C1 O1 Y2 (C2/c) / r2SCAN meta-GGA / orbital-resolved DOS at E_F for Y 4d (eV⁻¹ per Y atom) 0.033 / orbital-resolved DOS at E_F for C 2p (eV⁻¹ per C atom) 0.097 / orbital-resolved DOS at E_F for O 2p (eV⁻¹ per O atom) 0.006
Al4 Ga3 Mo2 (C2/m) / r2SCAN meta-GGA / orbital-resolved DOS at E_F for Mo 4d (eV⁻¹ per Mo atom) 0.65 / orbital-resolved DOS at E_F for Ga 4s (eV⁻¹ per Ga atom) 0.061 / orbital-resolved DOS at E_F for Ga 4p (eV⁻¹ per Ga atom) 0.17 / orbital-resolved DOS at E_F for Al 3p (eV⁻¹ per Al atom) 0.10